formula & space group & functional & remark & magnetic moment [μB per formula unit] \\
\hline
MnAl & #221 & BLYP & another spin order may be lower & 1.82 \\
Fe$_{2}$O(SO$_{4}$)$_{2}$(OH)·H$_{2}$O & #1 & r2SCAN+U & - & 0.00 \\
V$_{2}$Mo$_{3}$O$_{14}$ & #5 & r2SCAN+U & - & 0.00 \\
SiS2 & P21/c & r2SCAN+rVV10 & - & 0.00 \\
MnIr$_{4}$ & #87 & BLYP & not the ground state & 2.81 \\
V$_{2}$S$_{5}$ & #1 & r2SCAN & the magnetic order is undecided & 1.50 \\
Zn₂GaPS₂ & Imm2, #44 & r2SCAN+rVV10 & - & 0.00 \\
BiHgO$_{2}$Cl & #15 & r2SCAN+D4 & - & 0.00 \\
BiNbSb$_{2}$Te$_{6}$ & #2 & r2SCAN+rVV10 & - & 0.00 \\
HfO$_{2}$ & #14 & r2SCANh & - & 0.00 \\
Zr$_{8}$C$_{2}$O & #12 & r2SCAN+rVV10 & - & 0.00 \\
TiRuO4 & Cmmm & r2SCAN & other calculations of this phase find no net moment & 1.99 \\
RbHI$_{2}$ & #140 & r2SCAN & - & 0.00 \\
Ag$_{5}$CuO$_{8}$ & #2 & r2SCAN+U & - & 0.00 \\
AgTi3Te6 & P-31m & r2SCAN+rVV10 & the magnetic order is undecided & 0.00 \\
LuBiO$_{2}$ & #166 & r2SCAN & - & 0.00 \\